Formula & Symmetry & Functional & Result \\
\hline
AgNOF4 & P21/c & DFT (r2SCAN) & unit-cell volume (28 atoms) 398.7 Å³ \\
Tl2AgGaF6 & I4/m & DFT (r2SCAN) & cell volume V (Z = 2) 317.8 Å³ \\
GeSbAsSe$_{5}$ & C2, monoclinic & r2SCAN+rVV10 & conventional cell volume 870.4 Å³; number of atoms in the cell 32 \\
Sb2Se2Te & R3m & MACE-MPA-0+D3(BJ) (machine-learned potential) & volume of the conventional unit cell (hexagonal axes) 418.9 Å³; number of atoms in the cell 15; volume per atom 27.93 Å³ \\
ordered Cd$_{0.25}$Zn$_{0.75}$Se & P$\bar{4}$m2, tetragonal & CHGNet 0.3.0 (machine-learned potential) & conventional cell volume (8 atoms) 200.7 Å³; volume per atom 25.09 Å³ \\
MnRh2Lu & Fm-3m & DFT-PBE & unit cell volume 261.9 Å³; number of atoms in the cell 16 \\
ZrHfCl$_{6}$ & P312, trigonal & DFT (LDA) & volume of the unit cell 171.0 Å³; number of formula units Z 1 \\
CoBiYS$_{5}$ & P2$_{1}$, monoclinic & r2SCAN+rVV10 & volume of the unit cell (Z = 4) 645.1 Å³ \\